DFT results

1. sodium scandium protactinium selenide Na2Sc2PaSe6 (C2/m): r²SCAN+rVV10 mean Bader basin volume V_Bader of Na 9.5 Å³, mean Bader basin volume V_Bader of Sc 10.9 Å³, mean Bader basin volume V_Bader of Pa 20.9 Å³, mean Bader basin volume V_Bader of Se 36.8 Å³
2. BaCu2Bi2 intermetallic (P4/nmm): r²SCAN+rVV10 mean Bader basin volume V_Bader of Ba 27.1 Å³, mean Bader basin volume V_Bader of Cu 17.7 Å³, mean Bader basin volume V_Bader of Bi 31.7 Å³
3. cesium potassium sodium iodide Cs3KNa2I6 (C2/m): r²SCAN+rVV10 mean Bader basin volume V_Bader of Cs 41.2 Å³, mean Bader basin volume V_Bader of K 22.5 Å³, mean Bader basin volume V_Bader of Na 11.2 Å³, mean Bader basin volume V_Bader of I 61.1 Å³
4. Y2SiO4Se (Pbcm): r2SCAN mean Bader basin volume V_Bader of Y 12.9 Å³, mean Bader basin volume V_Bader of Si 2.7 Å³, mean Bader basin volume V_Bader of O 13.4 Å³, mean Bader basin volume V_Bader of Se 30.6 Å³
5. BaPt2Cu3 (P6/mmm): r2SCAN mean Bader basin volume V_Bader of Ba 23.3 Å³, mean Bader basin volume V_Bader of Pt 20.8 Å³, mean Bader basin volume V_Bader of Cu 14.1 Å³
6. Y2Pd9Ag intermetallic (P4/mmm): r2SCAN mean Bader basin volume V_Bader of Y 13.0 Å³, mean Bader basin volume V_Bader of Pd 17.6 Å³, mean Bader basin volume V_Bader of Ag 15.4 Å³
7. SrO (P63/mmc): r2SCAN mean Bader basin volume V_Bader of Sr 17.3 Å³, mean Bader basin volume V_Bader of O 16.6 Å³
8. Li3Mg2BrO6 (C2/m): r2SCAN mean Bader basin volume V_Bader of Li 3.0 Å³, mean Bader basin volume V_Bader of Mg 4.5 Å³, mean Bader basin volume V_Bader of Br 10.3 Å³, mean Bader basin volume V_Bader of O 14.0 Å³